Simulation summary

r²SCAN run on NiPdSi (P-62m) finished: unit cell volume = 112.0 Å³, number of atoms in the cell = 9, volume per atom = 12.44 Å³